Computed values

Tl₂Y₂Te₃S in P3m1 by r2SCAN+rVV10 => unit cell volume 254.7 Å³, number of formula units Z 1, volume per atom 31.84 Å³
yttrium carbide (Y₃C) in C2/m by r2SCAN+D4 => unit cell volume 413.1 Å³, number of formula units Z 4
thallium in P6₃/mmc by vdW-DF-C09 => unit cell volume (2 atoms) 58.71 Å³, volume per atom 29.36 Å³
Hf₂ZrTe₃S₂Se in Cm by rVV10 => unit cell volume (Z = 2) 510.2 Å³, volume per atom 28.34 Å³
FrAlHBr₃ in Pnma by r2SCAN+rVV10 => unit cell volume 821.0 Å³, number of atoms in the cell 24
PtCd₂ intermetallic in Fm3̄m by LDA => unit cell volume 245.5 Å³, number of formula units Z 4
silver lead manganese bromide (AgPbMnBr₆) in P312 by r2SCAN+U+rVV10 => unit cell volume (9 atoms) 266.1 Å³
MgZrAuPd intermetallic in F4̄3m by EAM (force field) => unit cell volume 303.2 Å³, number of formula units Z 4
MgAlSe₂I in P2/m by PBEsol => unit cell volume (Z = 1) 135.0 Å³
zinc tin niobium oxide (ZnSnNb₂O₈) in P2 by r2SCAN => unit cell volume 137.5 Å³, number of formula units Z 1
Cu2BeGeS4 in I-42m by r2SCAN => unit cell volume 274.2 Å³, number of atoms in the cell 16, volume per atom 17.14 Å³
zirconium vanadium oxide (ZrVO₄) in P2/c by HSE06 => unit cell volume (Z = 2) 123.5 Å³
yttrium fluoride in P3̄c1 by r2SCAN => unit cell volume 275.5 Å³, number of formula units Z 6
yttrium ruthenium germanide (YRuGe₃) in I4mm by PET-MAD-S 1.6 (machine-learned potential) => unit cell volume (Z = 2) 189.0 Å³, volume per atom 18.90 Å³
In2Al3P4As in R3m by r2SCAN => unit cell volume (hexagonal axes) 690.4 Å³, number of atoms in the cell 30, volume per atom 23.01 Å³
IrCo2Si3 in P4/mmm by PBEsol => unit cell volume (6 atoms) 67.84 Å³, volume per atom 11.31 Å³
magnesium zinc oxide (Mg₃ZnO₄) in P4/mmm by PBE => unit cell volume (8 atoms) 77.97 Å³, volume per atom 9.747 Å³
titanium nickel silicide (Ti₂Ni₃Si) in P6₃/mmc by PBE => unit cell volume 151.2 Å³, number of atoms in the cell 12, volume per atom 12.60 Å³
delta-NbNi₃ by revPBE => unit cell volume (8 atoms) 100.8 Å³
hafnium tantalum titanium silicide (HfTaTi₂Si₄) in Pmmm by PBE => unit cell volume (Z = 1) 125.9 Å³
tantalum tungsten silicide (TaW₃Si₈) in Pmmm by SevenNet-l3i5 (machine-learned potential) => unit cell volume (12 atoms) 167.3 Å³
TmAu₂ intermetallic in I4/mmm by vdW-DF3-opt2 => unit cell volume 119.6 Å³, number of formula units Z 2
dysprosium vanadate in I4₁/amd by r2SCAN+rVV10 => unit cell volume (24 atoms) 315.1 Å³
CaMgAgInSe₄ in I4̄ by PBEsol => unit cell volume 458.1 Å³, number of atoms in the cell 16, volume per atom 28.63 Å³
lutetium lithium fluoride (LuLi₅F₈) in I4̄m2 by PBEsol => unit cell volume 272.8 Å³, number of formula units Z 2
gallium aluminum antimonide (GaAlSb₂) in P2₁/m by LDA => unit cell volume 229.1 Å³, number of formula units Z 2
Hf₂Co₄AgAu intermetallic in I4/mmm by MS-B86bl => unit cell volume 223.8 Å³, number of atoms in the cell 16
YBCS in Immm by r2SCAN => unit cell volume 224.5 Å³, number of atoms in the cell 16
CaGa₄ intermetallic in I4/mmm by r2SCAN => unit cell volume 198.4 Å³, number of atoms in the cell 10
NaSrZrSbO₆ in F4̄3m by r2SCAN+rVV10 => unit cell volume (Z = 4) 521.2 Å³, volume per atom 13.03 Å³
sodium lutetium oxide (NaLuO₂) in I4₁/amd by MACE-MPA-0 (machine-learned potential) => unit cell volume (Z = 4) 208.1 Å³, volume per atom 13.00 Å³
Ra2Sc5In3O2 in I4/mmm by r2SCAN => unit cell volume (Z = 2) 593.3 Å³, volume per atom 24.72 Å³